Computed values

compound  space group  method  Reuss bulk modulus at 300 K by PBEsol [GPa]
V<sub>2</sub>MoP  P4<sub>2</sub>/mmc, no. 131  PBEsol, Reuss's bound at 300 K  239.1